First-principles data

Within r2SCAN, 193Ir Mössbauer spectroscopy of Fe2Rh9Ir (P4/mmm) is found to have an isomeric shift of iridium referred to Ir metal of 0.73 mm/s.

Within r²SCAN+rVV10, the Ge(110) [Fd-3m]/FeSe2(101) [Pnnm] interface is found to have a work of separation per unit area of 1.34 J/m² and a shortest nearest-neighbor distance across the interface of 2.39 Å.